r2SCAN+rVV10 run on C14H17FO4 in No. 2 finished: electrons per atom (filled shells, F 2p) = 5.2, band centre from the valence band top (filled shells, F 2p) = -5.91 eV
r²SCAN run on cubic Zr2C in No. 227 finished: rms displacement along one axis at 298 K (Zr) = 0.060 Å, rms displacement along one axis at 298 K (C) = 0.070 Å
r²SCAN run on GdPd2Ag in No. 123 finished: largest atomic moment = 7.04 μB, magnetisation = 0.00 T, size of the spin polarisation at Fermi level = 0.00 %, lead of parallel spins over the best other order = -11 meV per magnetic atom
HISS run on LuCoSi in P4/nmm finished: bulk modulus = 118 GPa
r²SCAN run on CaZnGa2Al in No. 119 finished: bulk modulus = 68 GPa
MS-PBEl run on Mg11MnB4N12 in No. 8, closely spaced impurity pair (remark: doubtful: it includes the strain energy of another functional's geometry) finished: interaction energy of the pair (negative for attraction) = -0.724 eV
r²SCAN run on PtAu2In4 in P-1 finished: resistivity times mean free path along worst axis = 16.7 ×10⁻¹⁶ Ω m²
HSE06 run on RuPd2Pt in No. 99 finished: theoretical band gap = 0.00 eV
r²SCAN run on MnCoB3 in No. 63 finished: nearest neighbours (B–B) = 1.73 Å, nearest neighbours (Co–B) = 2.03 Å, nearest neighbours (Mn–B) = 2.27 Å
HSE06+D3(BJ) run on CuC2NH2Br in P-1, -1.2% biaxial strain in the (010) plane (remark: without LO-TO splitting) finished: top optical phonon = 3226 cm-1
optB86b-vdW run on Cu2GeSb2S6 in P-42c finished: density = 4.04 g/cm³, energy above competing phases = 52 meV/atom
r²SCAN run on AgPtO3 in R-3 finished: absorption of a small sphere in water (400 to 700 nm) = 9.3 μm²/μm³, absorption of a small sphere in water (700 to 1350 nm) = 17 μm²/μm³
r2SCAN+U run on VSbF5 in No. 15 (remark: has imaginary modes; without LO-TO splitting) finished: top optical phonon = 541 cm-1
r2SCAN+rVV10 run on Gd2Te3 in No. 62 finished: mean Bader basin volume (Gd) = 18.8 Å³, mean Bader basin volume (Te) = 38.7 Å³
r2SCAN+rVV10 run on Sc2NiSi in P21/m finished: net moment = 0.00 μB/atom
r2SCAN+rVV10 run on MgMnTe4 in No. 14 finished: energy above hull = 6 meV/atom, cohesive energy = 3.11 eV/atom, density = 5.76 g/cm³, formation energy with spin-orbit coupling = -0.550 eV/atom
r²SCAN run on Zr2N in No. 136 finished: shear modulus = 71.5 GPa, Young's modulus = 190 GPa, Poisson ratio = 0.33, density = 6.74 g/cm³, hydrostatic bulk modulus = 184 GPa, universal anisotropy index = 8.2
r²SCAN run on Ti4Ta3Nb4 in No. 12 finished: resistivity times mean free path along worst axis = 13.9 ×10⁻¹⁶ Ω m²
HSE06 run on C16H18CdN12O2S2 in No. 2 finished: theoretical least direct gap = 3.99 eV, theoretical band gap with spin-orbit coupling = 3.97 eV
r2SCAN+rVV10 run on NaMoAl2F6 in No. 225 (remark: doubtful) finished: hole mass (harmonic mean over directions) = 7.064 m_e
r2SCAN with HSE06 band edges run on InP (001)/GdSi interface (remark: this method failed a lab check: a barrier's change between two contacts on one III–V crystal; this method failed a lab check: a barrier's change between two nitrides or other such compounds on Si or Ge; 4f levels left out) finished: electron barrier = -0.04 eV, hole barrier = 1.38 eV
PBEsol run on Ag3VS2Se2 in No. 35, same cell size and shape as Na3VS2Se2 finished: lowest optical phonon at the zone centre (negative if imaginary) = -81.35 cm⁻¹
r²SCAN run on A15 Nb3Pt, (1 1 0) face, terminated by a half layer of Nb, with Nb and Pt beneath finished: surface energy = 2.73 J/m2
r²SCAN run on Nb2Rh5Pt5 in No. 12 finished: unscreened plasma energy of free electrons = 3.54 eV, least unscreened plasma energy over polarisations = 3.07 eV, plasmonic quality −ε1/ε2 at 633 nm = 0.06, sunlight absorbed by an opaque piece = 31 %, daylight through a 10 nm film = 10 %, width of hyperbolic range = 0.00 eV